Simulation summary

According to a learned potential, glassy Si₀.₇₄Al₀.₂₆O₁.₈₇ has a density of 2.301 g/cm³, a number density of 68.909 atoms/nm³ and a mean coordination of the cations of 4.033. According to r2SCAN meta-GGA, orthorhombic YCr₂S₄ (Imma) has a formation energy of -1.44 eV/atom. According to r2SCAN meta-GGA, tetragonal TiNbFe₂ (P4/mmm) has a magnetic moment of 0.34 μB/atom. According to PET-MAD-S 1.6 (machine-learned potential), trigonal InGaAlN₃ (P3m1) (remark: without LO-TO splitting) has a highest zone-center phonon of 766 cm-1. At the r2SCAN meta-GGA level, tetragonal Ti₂Pt₉Al (P4/mmm) shows a reflectance (450 nm) of 63 %, a reflectance (550 nm) of 64 %, a reflectance (633 nm) of 60 % and a reflectance (650 nm) of 59 %. According to r²SCAN+rVV10 with HSE06 band edges, a chlorine vacancy in tetragonal ThCl₄ (I4₁/amd) (remark: further charges may be stable) has a unpaired electrons (charge +1) of 0.00 and a unpaired electrons (charge 0) of 1. At the r²SCAN+rVV10 with HSE06 band edges level, a bilayer with In2Se3-tet on top of GaGeTe shows an electron barrier from the lower sheet into the upper of -0.183 eV. According to r2SCAN meta-GGA, cubic NaLa₃O₄ (Pm3̄m) has a density of 6.40 g/cm³, an energy above competing phases of 135 meV/atom and a states at Fermi level of 0.23 per eV per atom.